IrLu₂Pd (space group #139) by DFT-r2SCAN -> volume of the conventional unit cell (Z = 4) 306.2 Å³
Bi₃S₄SbTe₂ (space group #6) by rVV10 -> unit-cell volume (Z = 1) 293.9 Å³